Simulation summary

Task: estimate the DFT-PBEsol result for Ge substituting for Sb in a sheet of Bi2Sb2SeTe5 (1 in 4).
Answer: work function 5.18 eV

Task: estimate the DFT (r2SCAN) result for the (110) surface of TiW6 [C2/m] (13.0 Å film).
Answer: work function 4.54 eV

Q: What does DFT (r2SCAN) give for the (11-20) surface of Si3C [P3m1] (10.1 Å film)?
A: The work function is 4.65 eV.

Task: estimate the DFT (r2SCAN) result for a (112) slab of YCu2Ga2 [No. 139].
Answer: work function 4.19 eV

Task: estimate the PBE+D3(BJ) result for a sheet of Hf2SSe2Te [Pm] (2 layers).
Answer: work function 4.88 eV

Task: estimate the DFT-PBE result for a (11-20) slab of BaNi [No. 194] (NM calculation).
Answer: work function 2.38 eV

Q: What does DFT-PBEsol give for a (0001) slab of Li5Sn2 [No. 166] (13.2 Å thick layer)?
A: The work function is 3.43 eV.

Task: estimate the SCAN result for a (001) film of TiSi2 (about 8 Å thick).
Answer: work function 3.77 eV